Computed values

Crystal; Space group; Theory; Remark; Result
SrZnO2; Cmcm; optB88-vdW; -; "volume of the conventional unit cell 226.0 Å³; number of atoms in the cell 16; volume per atom 14.12 Å³"
PbCuSr; I4_1md, tetragonal; HSEsol; -; "volume of the unit cell (Z = 4) 327.3 Å³; volume per atom 27.27 Å³"
chalcopyrite copper indium diselenide; -; HSE06; -; "volume of the unit cell 398.2 Å³; number of atoms in the cell 16"
LuCr4C4; I4/m; SevenNet-0 (machine-learned potential); -; "unit-cell volume 188.1 Å³; number of formula units Z 2"
CuMg17C18N36; C2/m, monoclinic; r2SCAN; -; "volume of the unit cell 1560 Å³; number of formula units Z 2"
Nb5C2; C2/c, monoclinic; r2SCAN; -; "unit cell volume 414.4 Å³; number of atoms in the cell 28; volume per atom 14.80 Å³"
Ca4Ba5; I4/mmm, tetragonal; r2SCAN; -; unit cell volume (18 atoms) 994.9 Å³
NbTaS5; I4mm, tetragonal; SevenNet-l3i5 (machine-learned potential); doubtful: it relaxed to a cell whose proportions differ from the given one's by over 8%; volume of the conventional unit cell (Z = 2) 492.4 Å³
GaZn2Ir4Hf; P4/mmm, tetragonal; r2SCAN; -; unit-cell volume (8 atoms) 115.9 Å³
Li2CaSbH; P4/mmm; HSE06; -; "unit cell volume 91.20 Å³; number of formula units Z 1"
Ba2K2OTe2; I4/mmm, tetragonal; r2SCAN; -; "unit cell volume 477.5 Å³; number of atoms in the cell 14"
AlZr2Hf; I4/mmm, tetragonal; r2SCAN+SOC; -; "conventional cell volume 167.3 Å³; number of atoms in the cell 8; volume per atom 20.91 Å³"
Ga4PAs3; Pm, monoclinic; GFN1-xTB (tight binding); -; "unit cell volume 188.9 Å³; number of formula units Z 1"
Mg4PdZn2; R-3m; PET-OMat-S (machine-learned potential); -; "cell volume (hexagonal axes) 398.8 Å³; number of formula units Z 3"
TaZr2Si2; P4/mbm, tetragonal; r2SCAN; -; "unit cell volume 176.2 Å³; number of formula units Z 2"
Pb2SnSiGe4; Amm2, orthorhombic; LDA; -; "conventional cell volume 422.1 Å³; number of formula units Z 2"